r²SCAN predicts that zincblende magnesium selenide (No. 216) (temperature: 300, grain: 20) has a lattice thermal conductivity along c at 300 K by the Boltzmann equation in r2SCAN of 26.87 W/(m K).